DFT results

DFT (PBEsol) predicts that CdPb₂STe₂ [P3̄m1] (remark: doubtful: the gap is so narrow that the bands may be inverted) has a hole effective mass mh* harmonically averaged over directions of 0.455 m_e.
Experimentally, ZrO2 (phase not stated) has an electronic permittivity of 4.8 (from refractive index squared). DFT (r2SCAN) gives zirconia [Pnma] a r2SCAN high-frequency relative permittivity of 4.75.